NaNd(SO4)2 in P-1, absolute temperature 300 K / r2SCAN meta-GGA / third-order anharmonic force in classically sampled thermal configurations as a percent of the harmonic force: 13
Mg2VO2(BO3) in Pbam / HSE06 hybrid DFT / calculated band gap: 2.8 eV
C16H22Cl6F2N2Sn in P-1 / r2SCAN+rVV10 / dNN(N–H): 1.03 Å / dNN(H–C): 1.08 Å / dNN(C–F): 1.35 Å / first-neighbor distance r(C–C): 1.38 Å / dNN(H–Cl): 2.31 Å / dNN(Sn–Cl): 2.43 Å
CoFeV4O12 in P1 / r2SCAN+U / ratio of bulk modulus to shear modulus: 2.24 / compressional wave velocity: 5.37 km/s / shear sound velocity: 2.84 km/s / average sound speed v_avg: 3.18 km/s / Debye temperature: 397 K / theoretical minimum κL: 1.1 W/m-K
ordered BaHf0.5Zr0.5O3 in Fm-3m / r2SCAN meta-GGA / F_vib including zero-point energy at 50 K: 52 meV/atom / F_vib including zero-point energy at 100 K: 49 meV/atom / F_vib including zero-point energy at 200 K: 36 meV/atom / F_vib including zero-point energy at 298 K: 13 meV/atom / F_vib including zero-point energy at 600 K: -94 meV/atom / F_vib including zero-point energy at 1000 K: -293 meV/atom
TlCrBr3 in Pm-3m / r2SCAN+U+rVV10 / dNN(Cr–Br): 2.60 Å / dNN(Tl–Br): 3.68 Å
SrHfF6 in P2_1/c / r2SCAN meta-GGA / magnitude of e²qQ/h at the Hf site: 1417 MHz / Hf NQR frequency ν_NQR (highest line): 296 MHz
perovskite dysprosium ferrite / r2SCAN+U (remark: 4f levels left out) / energy above the convex hull: 0.0 meV/atom / density: 7.87 g cm⁻³ / net magnetisation without the 4f contribution: 0.00 μB per formula unit; vs measured: density 7.816 g/cm³ (single crystal, X-ray density, X-ray diffraction)